DFT results

We ran DFT-r2SCAN on copper(I) sulfide in Imm2, #44 and found that its copper electric field gradient (V_zz) is 6.31 ×10²¹ V/m², its η of the EFG at Cu is 0.67, its absolute value of the nuclear quadrupole coupling constant of copper is 33.6 MHz, its maximum copper nuclear quadrupole resonance (NQR) frequency is 18.0 MHz, its sulfur electric field gradient (V_zz) is -3.73 ×10²¹ V/m² and its η of the EFG at S is 0.77.
When Rh2InSn2 in Pmmn, #59 is calculated with DFT-r2SCAN, the indium electric field gradient (V_zz) is 11.5 ×10²¹ V/m², the η of the EFG at In is 0.52, the absolute value of the nuclear quadrupole coupling constant of indium is 215 MHz and the maximum indium nuclear quadrupole resonance (NQR) frequency is 35.1 MHz.